DFT results

crystal	space group	functional	computed E$_g$ [eV]
Ba$_4$CrTa$_3$O$_{12}$	Im$\bar{3}$m	DFT-HSE06	0.0
C14 WBe$_2$	P6$_3$/mmc	DFT-r2SCAN	0.0